We ran r²SCAN+rVV10 on ML MoSe$_2$ supported on ZrSiTe and found that its unrelaxed work of separation is 0.297 J/m², its spacing is 3.558 Å, its work function of the contact is 4.901 eV and its change of vacuum level on adding the sheet is 0.056 eV.
We ran r²SCAN+U on zincochromite (ZnCr$_2$O$_4$) and found that its field gradient Vzz (Zn) is 0.29 ×10²¹ V/m², its field gradient's asymmetry (Zn) is 0.42, its quadrupole coupling size (Zn) is 0.861 MHz, its highest NQR line (Zn) is 0.250 MHz, its field gradient Vzz (Cr) is -0.69 ×10²¹ V/m² and its field gradient's asymmetry (Cr) is 0.34.
When trigonal Mg$_7$Al$_{13}$ (P-3m1) is calculated with r2SCAN, the mean Bader basin volume (Mg) is 7.4 Å³ and the mean Bader basin volume (Al) is 25.0 Å³.
We ran r²SCAN shifted to the HSE06 gap on orthorhombic PbIn$_2$PuO$_8$ (Cmmm) and found that its refractive index at long wavelengths is 2.27, its electronic permittivity is 5.16, its refractive index at 589 nm is 2.45, its birefringence at long wavelengths is 0.270, its birefringence at 589 nm is 0.419 and its onset of direct absorption at 1 per μm is 2.24 eV.